Ca2GaInO5 (No. 36); r2SCAN (remark: signs depend on the cell's orientation); r23 1.72 pm/V; r42 1.71 pm/V; r51 -0.52 pm/V; r13 -0.43 pm/V; r33 -0.43 pm/V
AlLiRa2S4 (No. 11); r2SCAN+rVV10; Al 3p PDOS per atom integrated over occupied states 1.7; S 3p PDOS per atom integrated over occupied states 5.2; occupied S 3p band center relative to the valence band maximum -1.44 eV
Fe4Zn3, slab model of the (001) surface, around 10 Å thick, {100} surface in the parent cubic setting, substitutional Hg on the outermost Zn sites; HSE06; DOS within ~0.2 eV of E_F 0.349 states/eV per atom; spin polarization around the Fermi energy -36.18 %; maximum atom-resolved spin moment 3.047 μ_B
BaO8P2Rh (No. 12); HSE06; calculated minimum direct band gap 1.22 eV
CsSe2U (No. 166); r2SCAN+rVV10; net magnetization 0.26 T; spin polarisation at the Fermi level 100 %
HfCr2Ga4 (I4/mmm); HSE06; calculated energy band gap 0.00 eV
Ge3PZr5 (No. 193); r2SCAN; mean imaginary part of the interband dielectric function from 800 to 2500 nm 28
N4Sc3Zr2 (No. 12); r2SCAN; mean atomic volume 13.1 Å³ per atom